Calculated properties

| crystal | space group | method | VLT (10 nm film) [%] | spectral width of the hyperbolic regime [eV] | interband ε_2 averaged over 800–2500 nm |
|---|---|---|---|---|---|
| SrMgPt₂Al₂ | P3̄m1, #164 | r²SCAN | 39 | 0.63 | 19 |
| Sr₆RhAu | C2/m, #12 | r²SCAN+rVV10 | 52 | 0.00 | 29 |
| Sc₅SeS₄ | Immm, #71 | r²SCAN | 77 | 0.00 | 5.2 |
| SrCaCu₂Ga₂ | P3̄m1, #164 | r²SCAN | 50 | 0.00 | 27 |